First-principles data

compound, symmetry, system, theory, trap level Et − Ev (0/-1) [eV], trap depth Ec − Et (0/-1) [eV]
orthorhombic Na3AgO2, Ibam, oxygen-site nitrogen, HSE06, 1.70, 0.58